Computed values

crystal & space group & functional & electron effective mass m* [m0] \\
\hline
Pb$_4$GeS$_5$ & I4 & DFT-r2SCAN & 0.26 \\